[r2SCAN+rVV10] C10H11CdNO8 (space group P-1): mean electron mass = 4.90 electron masses
[r²SCAN] Hf4CuSi4 (hafnium copper silicide) (space group C2/m), (001) facet: work function = 4.14 eV
[r2SCAN+rVV10] C6H10Cu4I4N8S2 (space group P-1): electrons per atom (filled shells, Cu 3d) = 9.8, band centre from the valence band top (filled shells, Cu 3d) = -1.46 eV, electrons per atom (filled shells, C 2p) = 2.6, band centre from the valence band top (filled shells, C 2p) = -6.95 eV, electrons per atom (filled shells, N 2p) = 2.7, band centre from the valence band top (filled shells, N 2p) = -6.31 eV
[r²SCAN] Mg4Pt15Sn (space group P4/mmm): field gradient Vzz (Sn) = 2.60 ×10²¹ V/m², field gradient's asymmetry (Sn) = 0.00
[r²SCAN] Sc11Mg13 (space group Cmmm): states at the Fermi level per eV per atom of its element (Sc 3d) = 1.27
[HSE06] AlLiB4C4 (space group C2/m): computed least direct gap = 1.42 eV
[HSE06+BSE] CsAg3Se2 (cesium silver selenide) (space group P-3m1): binding energy of the lowest direct exciton = 0.449 eV, energy of the lowest bright exciton = 2.642 eV, refractive index at 589 nm with excitons = 2.671
[r2SCAN+rVV10] C5H8N2O (space group P-1): electrons per atom (filled shells, N 2p) = 3.8, band centre from the valence band top (filled shells, N 2p) = -3.79 eV
[r2SCAN+rVV10] K4BeP2 (potassium beryllium phosphide) (space group R-3m), at a temperature of 300 K: lattice thermal conductivity (a) = 1.8 W/(m K), lattice thermal conductivity (b) = 1.8 W/(m K), lattice thermal conductivity (c) = 1.5 W/(m K)
[OFR2] Au-Ag-Sn compound Au2AgSn4 (space group R-3m), in the unit cell of Pt2AgSn4: density of states within about 0.2 eV of the Fermi level = 0.377 states/eV per atom
[r2SCAN+rVV10] Tl4Ta2S11 (thallium tantalum sulfide) (space group P-1), (010) facet, terminated by S over Tl (out of TlS), S, S, S (out of TlS), Ta and S, from the bulk band edges: surface ionization energy = 5.08 eV
[r²SCAN] Er-Cd compound ErCd3 (space group Cmcm), single iridium impurity atom (remark: it replaces Cd; with a chemical potential of -0.17 eV for the replaced atom): heat of solution from its element = -0.51 eV
[r²SCAN] Ta-Ru-Zn compound TaRu2Zn (space group Fm-3m): unscreened plasma energy of free electrons = 4.85 eV, lowest plasmon = 15.74 eV, sunlight absorbed by an opaque piece = 47 %, daylight through a 10 nm film = 18 %, mean interband ε2 from 800 to 2500 nm = 14
[r²SCAN] Pt-Al compound Pt5Al3 (space group Pbam): bulk modulus = 221 GPa
[r²SCAN] Mg-Pt-In compound Mg3Pt3In2 (space group P63/mcm): plasma frequency = 4.70 eV, rms Fermi velocity = 6.69 ×10⁵ m/s, resistivity times mean free path = 16.7 ×10⁻¹⁶ Ω m², lowest plasma frequency = 4.67 eV, highest plasma frequency = 4.76 eV, resistivity times mean free path along best axis = 16.6 ×10⁻¹⁶ Ω m²
[GGA-PBEsol] Ni-In compound NiIn (space group P6/mmm), in the unit cell of CuIn: lowest optical phonon at the zone centre (negative if imaginary) = 74.55 cm⁻¹
[r²SCAN] Zr3S (space group P42/n), (111) surface: surface energy = 1.54 J/m²
[SevenNet-0 (machine-learned potential)] InClBr2 (space group C2), neutral Cl-on-Br antisite (site 1 of 2), 32-atom cell, from the pure elements (remark: doubtful: it includes the strain energy of another functional's geometry): defect formation energy = -0.36 eV
[r²SCAN] Ti-Mo-Ga compound Ti2MoGa3 (space group Cmmm): elastic constant (C44) = 73.8 GPa, elastic constant (C55) = 140 GPa, elastic constant (C66) = 57.8 GPa
[HSE06] Ba5Nb2O11 (space group C2/c), (11-1) facet, terminated by O over Ba3O4, from the bulk band edges: surface electron affinity = 0.07 eV
[r²SCAN] Pt-Au compound PtAu3 (space group P4/mmm): volume = 17.0 Å³ per atom
[r²SCAN] ZnAlF5 (zinc aluminum fluoride) (space group C2/c): field gradient Vzz (Zn) = -7.74 ×10²¹ V/m², field gradient's asymmetry (Zn) = 0.63, quadrupole coupling size (Zn) = 22.8 MHz, highest NQR line (Zn) = 6.41 MHz, field gradient Vzz (Al) = 0.61 ×10²¹ V/m², field gradient's asymmetry (Al) = 0.55
[r2SCAN+rVV10] amorphous Sn45Zn40W15 oxide (remark: a learned potential made the glass; this method failed its lab check; its conductivities tend to be low): Allen-Feldman thermal conductivity (600 K) = 0.825 W/(m K)
[HSE06] La-Au compound La2Au (space group R-3m), in the unit cell of La2Rh: density of states within about 0.2 eV of the Fermi level = 0.817 states/eV per atom, mean Fermi velocity = 4.150 10⁵ m/s